## cubic LuPo (Fm-3m)
r2SCAN+rVV10 results
net magnetic moment: 0.00 μB per formula unit

## Cs5Te3 (I4/m)
HSEsol results
net moment per formula unit: 0.00 μB

## PdTa2Se6 (C2/m)
DFT-PBEsol results
total spin moment: 0.00 μB per formula unit

## monoclinic MoO(OH) (P21)
DFT-HSE06 results
net magnetic moment: 0.00 μB per formula unit

## Cr2Ru2C (P63/mmc)
DFT-r2SCAN results
total spin moment per formula unit: 0.00 μB

## monoclinic BaMnNiF7 (C2)
DFT-r2SCAN results
remark: another spin order may be lower
magnetic moment: 2.0 μB/formula unit

## hexagonal LuCo3B2 (P6/mmm)
vdW-DF-cx results
total spin moment: 0.00 μB per formula unit

## monoclinic MgHg2Te3 (Cc)
r2SCANh results
magnetic moment: 0.00 μB per formula unit

## zincblende MnTe
r2SCAN+rVV10 results
total magnetization per formula unit: 0.00 μ_B

## hexagonal ScZrFe3Ge (P63mc)
DFT-r2SCAN results
net moment per formula unit: 0.00 μB

## monoclinic Co2CuAl3 (C2/m)
DFT-PBEsol results
remark: another spin order may be lower
magnetic moment: 1.04 μB per formula unit

## orthorhombic VW2B4 (Immm)
DFT-r2SCAN results
total magnetic moment: 0.00 μB per formula unit